Simulation summary

α-Tl
functional: GGA-PBEsol
density of states N(E) averaged over approximately E$_F$ ± 0.2 eV: 0.410 states/eV per atom
average Fermi velocity: 11.62 10⁵ m/s
modulus of rigidity (Hill average): 5.88 GPa
polycrystalline Young's modulus (Hill): 16.71 GPa
elastic stiffness constant C$_{11}$: 38.85 GPa
elastic stiffness constant C$_{12}$: 34.07 GPa
experiment: shear modulus = 2.7 GPa, Young's modulus = 7.89 GPa, C11 = 40.8 GPa (hexagonal, single crystal, 298 K, adiabatic), C12 = 35.4 GPa (alpha, hcp, single crystal, 295 K, adiabatic)

LiIn$_2$Ge in Fm-3m, #225
functional: GGA-PBE
density of states N(E) averaged over approximately E$_F$ ± 0.2 eV: 0.530 states/eV per atom
average Fermi velocity: 6.401 10⁵ m/s

TaSiC$_2$ in P3m1, #156
functional: r2SCAN meta-GGA
density of states N(E) averaged over approximately E$_F$ ± 0.2 eV: 0.249 states/eV per atom

Ti$_2$InB in P6$_3$/mmc, #194, at the lattice parameters of Ti$_2$InC
functional: PW91
density of states N(E) averaged over approximately E$_F$ ± 0.2 eV: 0.579 states/eV per atom

MoTaW$_2$ in P4/mmm, #123
functional: GGA-PBE
density of states N(E) averaged over approximately E$_F$ ± 0.2 eV: 0.385 states/eV per atom
average Fermi velocity: 7.645 10⁵ m/s
modulus of rigidity (Hill average): 118.8 GPa
polycrystalline Young's modulus (Hill): 310.0 GPa
elastic stiffness constant C$_{11}$: 418.5 GPa
elastic stiffness constant C$_{12}$: 205.6 GPa

ordered Ta$_{0.5}$Nb$_{0.5}$Mo in Fm-3m, #225
functional: r2SCAN meta-GGA
density of states N(E) averaged over approximately E$_F$ ± 0.2 eV: 0.583 states/eV per atom
average Fermi velocity: 7.974 10⁵ m/s
modulus of rigidity (Hill average): 78.66 GPa
polycrystalline Young's modulus (Hill): 212.1 GPa
elastic stiffness constant C$_{11}$: 392.6 GPa
elastic stiffness constant C$_{12}$: 153.1 GPa

NbGa3 in I4/mmm
functional: GGA-PBEsol
density of states N(E) averaged over approximately E$_F$ ± 0.2 eV: 0.160 states/eV per atom
average Fermi velocity: 3.505 10⁵ m/s
Drude plasma energy ħω_p averaged over directions: 2.303 eV
in-plane Drude plasma frequency: 2.217 eV
c-axis Drude plasma frequency: 2.465 eV
bulk resistivity × MFP, directional mean: 44.74 10⁻¹⁶ Ω m²

β-LiAl in Fd-3m, +1% biaxial strain in the (001) plane
functional: GGA-PBE
density of states N(E) averaged over approximately E$_F$ ± 0.2 eV: 0.176 states/eV per atom
average Fermi velocity: 5.674 10⁵ m/s
Drude plasma energy ħω_p averaged over directions: 3.019 eV
in-plane Drude plasma frequency: 3.180 eV
c-axis Drude plasma frequency: 2.668 eV
bulk resistivity × MFP, directional mean: 32.98 10⁻¹⁶ Ω m²